DFT results

DFT (r2SCAN) gives TaSi (space group Pnma, orthorhombic) a density of electronic states g(E) within roughly 0.4 eV on either side of the Fermi level of 0.477 states/eV per atom.
DFT (r2SCAN) predicts that Sc2FeAl4Si2 (space group I4/mmm) has a maximum atomic magnetic moment μ_max of 1.10 μ_B, a μ_0M of 0.00 T, a Fermi-level spin polarization magnitude of 0.00 % and an E(lowest non-FM order) − E(FM) of -57 meV per magnetic atom.
DFT-PBEsol predicts that CuAl (space group P6/mmm, hexagonal) (on the lattice of NiAl) has a density of electronic states g(E) within roughly 0.2 eV on either side of the Fermi level of 0.270 states/eV per atom.
DFT (r2SCAN) gives HfZrGa2 (space group I41md) an atomic volume of 18.8 Å³ per atom.
r2SCAN+rVV10 predicts that CsYSeS (space group P-3m1, trigonal) has a zz component of the Cs electric-field-gradient tensor in its principal axis system of -16.8 ×10²¹ V/m², a (V_xx − V_yy)/V_zz at the Cs site of 0.00, an absolute value of the nuclear quadrupole coupling constant of cesium of 1.39 MHz, a highest Cs NQR frequency of 0.298 MHz, a zz component of the Se electric-field-gradient tensor in its principal axis system of 0.66 ×10²¹ V/m² and a (V_xx − V_yy)/V_zz at the Se site of 0.00.
r2SCAN+U gives strontium manganite (space group C2/m, monoclinic) a mean Bader charge on strontium atoms of 1.67 e, a mean Bader charge on manganese atoms of 1.90 e and a mean Bader charge on oxygen atoms of -1.19 e.
r2SCAN+rVV10 gives RaLaTi2O6 (space group Pm-3m, cubic) a formation energy from the elements of -3.51 eV per atom.
DFT (r2SCAN) predicts that K2ErIO6 (space group R-3m) has an energy offset between the first and second valence bands of 0.37 eV.
hybrid DFT (HSE06) gives Cs2MnCl2F2 (space group I4/mmm) a calculated direct band gap of 5.89 eV.
DFT (r2SCAN) gives a neutral Cd vacancy in Cd17Al2Si6O32 (space group P-1) (Cd-rich) a defect formation enthalpy ΔH_f of 2.98 eV.
DFT-PBEsol predicts that the neutral point defect Vac_W (site 1 of 3) in TaNbW4Mo2 (space group P-4m2, tetragonal) (32-atom cell) has a density of electronic states g(E) within roughly 0.4 eV on either side of the Fermi level of 0.620 states/eV per atom.
DFT (r2SCAN) predicts that Zn11In (space group I4_1/amd, tetragonal) has a plasma energy ħω_p of 5.44 eV, a root-mean-square Fermi velocity of 8.55 ×10⁵ m/s, a ρ·λ of 15.2 ×10⁻¹⁶ Ω m², a lowest plasma frequency ω_p of 5.18 eV, a largest principal plasma frequency of 5.92 eV and a product of resistivity and electron mean free path along the most favourable axis of 13.2 ×10⁻¹⁶ Ω m².
DFT (r2SCAN) predicts that RuRhPt6 (space group C2/m, monoclinic) has a plasma energy ħω_p of 5.22 eV, a root-mean-square Fermi velocity of 3.42 ×10⁵ m/s, a ρ·λ of 7.08 ×10⁻¹⁶ Ω m², a lowest plasma frequency ω_p of 4.90 eV, a largest principal plasma frequency of 5.42 eV and a product of resistivity and electron mean free path along the most favourable axis of 6.65 ×10⁻¹⁶ Ω m².
DFT (r2SCAN) gives Nb3Ru (space group Pm-3n, cubic) a shear modulus μ of 78.9 GPa, a Young's modulus of elasticity of 211 GPa, a Poisson's ratio (μ) of 0.34, a ρ_calc of 9.28 g/cc, a bulk modulus B of 219 GPa and a universal anisotropy factor A_U of 0.96.
DFT (r2SCAN) gives InAl3N4 (space group Cm, monoclinic) a bulk modulus divided by modulus of rigidity of 1.83, a longitudinal sound velocity of 8.51 km s⁻¹, a v_t of 4.78 km s⁻¹, a v_m of 5.32 km s⁻¹, a Debye temperature of 699 K and a κ_L,min of 2.0 W/m-K.
DFT (r2SCAN) gives C3H3CuN2 (space group P2_1/c, monoclinic) a r2SCAN gap without SOC of 2.60 eV.
DFT (r2SCAN) gives CuAl2Si2O7F2 (space group Pnma, orthorhombic) a valence-band separation E_v1 − E_v2 within the VBM spin channel of 0.00 eV.
r2SCAN+rVV10 gives Te24O49 (space group P1, triclinic) a magnetization M of 0.00 μB/atom.
DFT (r2SCAN) gives KPt6AgB2 (space group P6/mmm) an interband ε_2 at 3 eV of 9.4 and an interband ε_2 at 5 eV of 5.7.
DD-RSH-CAM gives PrAg3Te3 (space group R-3) (remark: 4f levels left out) a calculated VBM–CBM gap of 1.73 eV.
DFT (r2SCAN) gives the (100) surface of Cu2ZrTe2Se (space group C2/m) (ending in Cu over TeSe, from the bulk band edges) an E_vac − E_CBM of 4.26 eV.
DFT (r2SCAN) gives K2EuWO4(PO4) (space group Ibca) a bulk modulus of 53 GPa.
DFT (r2SCAN) gives TaNb2Ru3 (space group Pmma, orthorhombic) a shear modulus μ of 91.6 GPa, a Young's modulus of elasticity of 245 GPa, a Poisson's ratio (μ) of 0.34, a ρ_calc of 11.7 g/cc, a bulk modulus B of 251 GPa and a universal anisotropy factor A_U of 0.42.
r2SCAN+rVV10 predicts that Sn4Se4Br (space group P-3m1, trigonal) has a magnetization M of 0.00 μB/atom.